Calculations on Ni3Te4 [#12] with PBEsol yield a cell volume (14 atoms) of 274.2 Å³ and a volume per atom of 19.59 Å³. Calculations on HfCrN2 [P-6m2] with PET-OMat-S (machine-learned potential) yield a cell volume (Z = 1) of 39.46 Å³. With r²SCAN, we obtain for Mo6Ge2P [P-62m] a cell volume (Z = 1) of 133.2 Å³. Calculations on NaGdO2 [#141] with PBE yield a cell volume (Z = 4) of 232.5 Å³. Calculations on BaSrTe2 [#166] with r²SCAN yield a cell volume (hexagonal axes) of 489.5 Å³, a number of formula units Z of 3 and a volume per atom of 40.79 Å³. With r²SCAN, we obtain for Mg2RuSn [P63/mmc] a cell volume (8 atoms) of 154.4 Å³. With r2SCAN+rVV10, we obtain for CaSi2H4I2 [#12] a cell volume of 385.4 Å³ and a number of formula units Z of 2. Calculations on CaMg3La2Ni4 [C222] with PBEsol yield a cell volume of 400.3 Å³, a number of formula units Z of 2 and a volume per atom of 20.02 Å³. Calculations on CoNi4Si10 [R-3m] with PBEsol yield a cell volume (hexagonal axes, 45 atoms) of 578.5 Å³ and a volume per atom of 12.86 Å³. With PET-OMAD-S (machine-learned potential), we obtain for ordered Cd0.5Hg0.5S0.875Se0.125 [#156] a cell volume (16 atoms) of 406.9 Å³. Calculations on ordered Al0.5In0.5N [#123] with LAK yield a cell volume of 43.73 Å³ and a number of atoms in the cell of 4. With r²SCAN, we obtain for BaZnSbH [#156] a cell volume (Z = 1) of 94.12 Å³.